formula & symmetry & method & result \\
\hline
2H-MoTe$_2$ & - & r2SCAN+rVV10 & cell volume 154.8 Å³; number of atoms in the cell 6 \\
Hf5C4N & R-3m & r²SCAN & cell volume (hexagonal axes) 370.3 Å³; number of atoms in the cell 30; volume per atom 12.34 Å³ \\
Sc5Pd4Au & P4/mmm & r²SCAN & cell volume 181.7 Å³; number of formula units Z 1; volume per atom 18.17 Å³ \\
Ni1 Pt3 Ru3 & Pnma, No. 62 & r²SCAN & cell volume (Z = 4) 391.7 Å³ \\
Br2 La1 & R3m, No. 160 & rev-vdW-DF2 & cell volume (hexagonal axes) 298.8 Å³; number of formula units Z 3; volume per atom 33.20 Å³ \\
Sr2PtCu3 & R-3m & MACE-MPA-0 (machine-learned potential) & cell volume (hexagonal axes, Z = 3) 349.4 Å³; volume per atom 19.41 Å³ \\
rock-salt VN & Fm$\bar{3}$m, No. 225 & GFN1-xTB (tight binding) & cell volume 66.66 Å³; number of atoms in the cell 8 \\
CdZnSe2 & R3m & GGA-PBE & cell volume (hexagonal axes, 12 atoms) 318.0 Å³ \\
Ca3 O6 Sc2 & I4/mmm, No. 139 & MACE-MPA-0+D3(BJ) (machine-learned potential) & cell volume 303.8 Å³; number of formula units Z 2 \\
La2 O5 Sn1 & Pbam, No. 55 & GGA-PBEsol & cell volume 213.9 Å³; number of formula units Z 2; volume per atom 13.37 Å³ \\
InGa2Al2AsSb4 & C2 & r²SCAN & cell volume (40 atoms) 1156 Å³; volume per atom 28.90 Å³ \\
Ba1 O8 Pt1 S2 & C2/m, No. 12 & r²SCAN & cell volume (24 atoms) 381.4 Å³ \\
As1 Co1 Sc2 & Amm2, No. 38 & r²SCAN & cell volume (8 atoms) 138.6 Å³; volume per atom 17.32 Å³ \\
Br2 Fr2 K2 O1 & I4/mmm, No. 139 & r2SCAN+D3(BJ)-ATM & cell volume 505.8 Å³; number of atoms in the cell 14; volume per atom 36.13 Å³ \\
Br5 Cd1 Cl1 Cs2 Pb1 & P4/mmm, No. 123 & PET-OMat-S (machine-learned potential) & cell volume 385.3 Å³; number of atoms in the cell 10 \\
Ba2 Bi1 O6 Sb1 & P4/mmm, No. 123 & CHGNet 0.3.0 (machine-learned potential) & cell volume (Z = 1) 166.5 Å³ \\
cubic double perovskite Sr$_2$NiWO$_6$ & - & PET-OMat-S (machine-learned potential) & cell volume (Z = 4) 512.9 Å³ \\
Hf1 S6 Zr2 & I4/mmm, No. 139 & MACE-MPA-0 (machine-learned potential) & cell volume (18 atoms) 366.8 Å³ \\
Cu4 W1 & I4/m, No. 87 & SevenNet-l3i5 (machine-learned potential) & cell volume (10 atoms) 126.1 Å³ \\
Cd5 S2 Se1 Te2 & R3m, No. 160 & r²SCAN & cell volume (hexagonal axes) 894.9 Å³; number of formula units Z 3; volume per atom 29.83 Å³ \\
Cu4 Sc3 Si2 & P$\bar{6}$2m, No. 189 & r²SCAN & cell volume (9 atoms) 138.6 Å³ \\
Cd2 Cs1 Te3 & P4$_2$/mmc, No. 131 & r2SCAN+rVV10 & cell volume (Z = 2) 458.4 Å³ \\
Cs1 O1 Rb5 Te2 & Cm, No. 8 & r2SCAN+D3(BJ)-ATM & cell volume 672.8 Å³; number of formula units Z 2 \\
O6 Sr2 Ti1 Zr1 & P4/mmm, No. 123 & GGA-PBE & cell volume 133.4 Å³; number of formula units Z 1 \\
As4 Be1 Pb1 Sn1 Zn1 & I$\bar{4}$, No. 82 & HSE12 & cell volume (Z = 2) 386.4 Å³; volume per atom 24.15 Å³ \\
C1 I5 La3 & P$\bar{1}$, No. 2 & PET-OMAD-S (machine-learned potential) & cell volume (18 atoms) 651.8 Å³ \\
Hf1 Se1 Te1 & P3m1, No. 156 & PBE+D3(BJ) & cell volume (Z = 1) 79.39 Å³ \\
BaLaCuSe4 & I4mm & MACE-MPA-0 (machine-learned potential) & cell volume (14 atoms) 357.9 Å³ \\
Ti4Rh2Pt2Cu3AgAl4 & I-42m & r2SCAN+SOC & cell volume 460.1 Å³; number of atoms in the cell 32 \\
As1 Ge1 Pd5 & P4/mmm, No. 123 & r²SCAN & cell volume (7 atoms) 108.8 Å³ \\
As2 Ga3 Sb1 & I$\bar{4}$m2, No. 119 & PET-MAD-S 1.6 (machine-learned potential) & cell volume 297.2 Å³; number of formula units Z 2 \\
Bi2 Cu1 O2 Y2 Zn1 & P$\bar{4}$m2, No. 115 & GGA-PBEsol & cell volume (Z = 1) 155.6 Å³ \\